According to DFT-r2SCAN, the (010) surface of BeHgS2 in Pmn21 (22.9 Å film) has a VBM depth below vacuum of 5.7 eV.
According to r2SCAN+rVV10, α-Pt2Si(101) on monoclinic La2Si2O7(001) (remark: this method failed a lab check: work of separation) has a separation work of 0.823 J m-2.
At the r2SCAN with HSE06 band edges level, O vacancy in SrSc2O4 in Pnma (site 4c at 0.07 0.25 0.57) (remark: further charges may be stable) shows a zero-phonon line for hole capture in charge state +1 of 3.06 eV, a relaxation energy for hole capture in charge state +1 of 0.98 eV, a ⟨ħω⟩ (h⁺ capture, initial q = +1) of 56 meV, a lower limit on the Huang–Rhys factor for hole capture by a center of charge +1 of 17.3, a classical energy barrier for hole capture by multiphonon emission at charge +1 of 1.12 eV and a free-to-bound emission peak (radiative hole capture, initial q = +1) of 2.09 eV.
At the HSE06 with spin–orbit coupling level, holes in CaTi(SO4)3 in R3c (remark: The holes are so heavy that they may hop rather than move in bands, which the calculation assumes) shows a Seebeck coefficient (1e+18 cm⁻³ doping, 900 K) of 824 μV K⁻¹, a Seebeck coefficient (1e+19 cm⁻³ doping, 900 K) of 626 μV K⁻¹, a Seebeck coefficient (1e+20 cm⁻³ doping, 900 K) of 427 μV K⁻¹ and a Seebeck coefficient (1e+21 cm⁻³ doping, 900 K) of 227 μV K⁻¹.
According to a thermal average over PBEsol's bands (fitted to HSE06's, with spin-orbit coupling), Ag2ZnSiTe4 in I-4 (carriers: electrons) has a HSE06 conductivity effective mass of electrons of 0.154 m_e.
According to AM05, La4MgAgPb2 in P4/mmm (1 + 1 superlattice) has a DOS within ~0.4 eV of EF of 0.862 states/eV per atom.
According to r2SCAN+U, CsVO(PO4) in P212121 (remark: without LO-TO splitting) has a highest optical phonon frequency at Γ of 1165 cm⁻¹.
According to DFT-PBEsol, CrTiTaC3 in Imm2 has a DOS within ~0.2 eV of EF of 0.539 states/eV per atom, a degree of spin polarisation around EF of 39.86 % and a largest atomic spin magnetic moment of 1.542 Bohr magnetons.